When cubic WNi4Pt (No. 216) is calculated with r2SCAN meta-GGA, the shortest Ni–Ni distance is 2.32 angstrom, the Ni–Pt nearest-neighbor distance is 2.72 angstrom and the W–Ni nearest-neighbor distance is 2.72 angstrom.

When tetragonal VZn2Al (No. 123) is calculated with r2SCAN meta-GGA, the V–Al nearest-neighbor distance is 2.67 angstrom and the shortest Zn–Zn distance is 2.67 angstrom.

We ran r²SCAN+rVV10 on rhombohedral CsAg2InBr6 (No. 146) and found that its In–Br nearest-neighbor distance is 2.69 angstrom, its Ag–Br nearest-neighbor distance is 2.83 angstrom and its Cs–Br nearest-neighbor distance is 3.42 angstrom.

When Tb (R-3m) is calculated with r2SCAN meta-GGA, the shortest Tb–Tb distance is 3.55 angstrom.

When hexagonal Ba3Ga2 (No. 176) is calculated with r2SCAN meta-GGA, the shortest Ga–Ga distance is 2.49 angstrom and the Ba–Ga nearest-neighbor distance is 3.55 angstrom.

When orthorhombic GdPaTe4 (No. 44) is calculated with r²SCAN+rVV10, the shortest Te–Te distance is 3.05 angstrom, the Pa–Te nearest-neighbor distance is 3.08 angstrom and the Gd–Te nearest-neighbor distance is 3.09 angstrom.

We ran r2SCAN meta-GGA on orthorhombic RbHo2Cu3S5 (No. 63) and found that its Cu–S nearest-neighbor distance is 2.28 angstrom, its Ho–S nearest-neighbor distance is 2.65 angstrom and its Rb–S nearest-neighbor distance is 3.30 angstrom.

When Cs3Zn(NO3)I4 (Pnma) is calculated with r²SCAN+rVV10, the N–O nearest-neighbor distance is 1.25 angstrom, the Zn–I nearest-neighbor distance is 2.60 angstrom and the Cs–O nearest-neighbor distance is 2.99 angstrom.

When hexagonal BaMo6Te3S3 (No. 174) is calculated with r²SCAN+rVV10, the Mo–S nearest-neighbor distance is 2.46 angstrom, the Mo–Te nearest-neighbor distance is 2.86 angstrom and the Ba–S nearest-neighbor distance is 3.18 angstrom.

When triclinic C16H14BrNO2S2 (No. 2) is calculated with r²SCAN+rVV10, the C–H nearest-neighbor distance is 1.08 angstrom, the C–N nearest-neighbor distance is 1.16 angstrom, the C–O nearest-neighbor distance is 1.34 angstrom, the shortest C–C distance is 1.37 angstrom, the C–S nearest-neighbor distance is 1.71 angstrom and the C–Br nearest-neighbor distance is 1.90 angstrom.

When tetragonal MgFeRh2 (No. 123) is calculated with r2SCAN meta-GGA, the Fe–Rh nearest-neighbor distance is 2.58 angstrom and the Mg–Rh nearest-neighbor distance is 2.69 angstrom.

When tetragonal Sc3Ru2Ga (No. 123) is calculated with r2SCAN meta-GGA, the Sc–Ru nearest-neighbor distance is 2.73 angstrom and the Sc–Ga nearest-neighbor distance is 2.90 angstrom.

We ran r²SCAN+rVV10 on orthorhombic Rb2CdTiS4 (No. 59) and found that its Ti–S nearest-neighbor distance is 2.22 angstrom, its Cd–S nearest-neighbor distance is 2.50 angstrom and its Rb–S nearest-neighbor distance is 3.28 angstrom.

When monoclinic VAs3O9 (No. 9) is calculated with r²SCAN+U, the As–O nearest-neighbor distance is 1.64 angstrom and the V–O nearest-neighbor distance is 1.98 angstrom.

When BaMgMo2O8 (P-3m1) is calculated with r2SCAN meta-GGA, the Mo–O nearest-neighbor distance is 1.75 angstrom, the Mg–O nearest-neighbor distance is 2.06 angstrom and the Ba–O nearest-neighbor distance is 2.79 angstrom.

When orthorhombic La5V3O7S6 (No. 59) is calculated with r2SCAN meta-GGA, the V–O nearest-neighbor distance is 1.80 angstrom, the La–O nearest-neighbor distance is 2.35 angstrom and the V–S nearest-neighbor distance is 2.43 angstrom.

We ran r2SCAN meta-GGA on hexagonal Sm3FeGaS7 (No. 173) and found that its Ga–S nearest-neighbor distance is 2.24 angstrom, its Fe–S nearest-neighbor distance is 2.49 angstrom and its Sm–S nearest-neighbor distance is 2.81 angstrom.

When tetragonal CaYS2 (No. 123) is calculated with r2SCAN meta-GGA, the Ca–S nearest-neighbor distance is 2.79 angstrom and the Y–S nearest-neighbor distance is 2.79 angstrom.

When trigonal Ta3V8In (No. 156) is calculated with r2SCAN meta-GGA, the shortest V–V distance is 2.47 angstrom, the Ta–V nearest-neighbor distance is 2.89 angstrom and the V–In nearest-neighbor distance is 2.97 angstrom.

We ran r2SCAN meta-GGA on monoclinic K3U2HfS6 (No. 12) and found that its Hf–S nearest-neighbor distance is 2.62 angstrom, its U–S nearest-neighbor distance is 2.81 angstrom and its K–S nearest-neighbor distance is 3.11 angstrom.

When tetragonal Rb3NiO2 (No. 136) is calculated with r²SCAN+rVV10, the Ni–O nearest-neighbor distance is 1.75 angstrom and the Rb–O nearest-neighbor distance is 2.68 angstrom.

We ran r2SCAN meta-GGA on orthorhombic RbNa2BO3 (No. 59) and found that its B–O nearest-neighbor distance is 1.38 angstrom, its Na–O nearest-neighbor distance is 2.30 angstrom and its Rb–O nearest-neighbor distance is 2.86 angstrom.

We ran r2SCAN meta-GGA on cubic ZrNiRuAl (No. 216) and found that its Ru–Al nearest-neighbor distance is 2.68 angstrom and its Zr–Ni nearest-neighbor distance is 2.68 angstrom.

When C10H2Ag4O8 (P21/c) is calculated with r²SCAN+rVV10, the H–C nearest-neighbor distance is 1.09 angstrom, the C–O nearest-neighbor distance is 1.25 angstrom, the shortest C–C distance is 1.39 angstrom and the Ag–O nearest-neighbor distance is 2.23 angstrom.

We ran r2SCAN meta-GGA on orthorhombic Y3MgAgAu2In2 (No. 38) and found that its Mg–Ag nearest-neighbor distance is 2.74 angstrom, its Ag–In nearest-neighbor distance is 2.82 angstrom, its Mg–Au nearest-neighbor distance is 2.88 angstrom and its Y–Au nearest-neighbor distance is 3.03 angstrom.

We ran r2SCAN meta-GGA on tetragonal Ni6AlSn (No. 123) and found that its Ni–Al nearest-neighbor distance is 2.48 angstrom, its shortest Ni–Ni distance is 2.48 angstrom and its Ni–Sn nearest-neighbor distance is 2.56 angstrom.

When hexagonal Y3NiIr2Al3 (No. 189) is calculated with r2SCAN meta-GGA, the Ni–Al nearest-neighbor distance is 2.59 angstrom, the Ir–Al nearest-neighbor distance is 2.71 angstrom and the Y–Ni nearest-neighbor distance is 2.82 angstrom.

When monoclinic C12H8O4 (No. 15) is calculated with r²SCAN+rVV10, the H–O nearest-neighbor distance is 1.01 angstrom, the C–H nearest-neighbor distance is 1.08 angstrom, the C–O nearest-neighbor distance is 1.23 angstrom and the shortest C–C distance is 1.37 angstrom.

When tetragonal NdMg2Pd9 (No. 123) is calculated with r2SCAN meta-GGA, the Mg–Pd nearest-neighbor distance is 2.75 angstrom, the shortest Pd–Pd distance is 2.76 angstrom and the Nd–Pd nearest-neighbor distance is 2.88 angstrom.

We ran r²SCAN+rVV10 on monoclinic Ag3HBr4 (No. 4) and found that its H–Br nearest-neighbor distance is 1.49 angstrom and its Ag–Br nearest-neighbor distance is 2.60 angstrom.

We ran r2SCAN meta-GGA on tetragonal La3Ta2As2N4 (No. 139) and found that its Ta–N nearest-neighbor distance is 2.09 angstrom, its Ta–As nearest-neighbor distance is 2.53 angstrom and its La–N nearest-neighbor distance is 2.69 angstrom.

We ran r2SCAN meta-GGA on monoclinic Sr3InGe3 (No. 12) and found that its shortest Ge–Ge distance is 2.62 angstrom, its In–Ge nearest-neighbor distance is 2.78 angstrom and its Sr–Ge nearest-neighbor distance is 3.14 angstrom.